| Formula | Symmetry | Theory | Calculated minimum direct energy gap [eV] |
|---|---|---|---|
| Tl2Sc2PaS6 | C2/m, No. 12 | hybrid DFT (HSE06) | 1.70 |